Calculated properties

ZnRhRuHf (space group Pmmm)
functional: r2SCAN
ρλ along the worst axis: 17.4 ×10⁻¹⁶ Ω m²

Ni2Ag3 (space group R-3m)
functional: PBEsol
lowest ω_opt(Γ) (< 0 if imaginary): 55.12 1/cm

wolframite-type gallium tantalate (space group P2/c), H_i, in the growth that favours it most
functional: r2SCAN with HSE06 band edges
remark: further charges may be stable
defect formation energy of the +1 charge state for EF at the valence band edge: -2.54 eV
defect formation energy of the 0 charge state for EF at the valence band edge: 1.99 eV
defect formation energy of the -1 charge state for EF at the valence band edge: 7.14 eV

Y2Bi2O7 (space group Fd-3m)
functional: r2SCAN
mean Bader atomic volume of yttrium: 13.0 Å3
mean Bader atomic volume of bismuth: 15.8 Å3
mean Bader atomic volume of oxygen: 14.4 Å3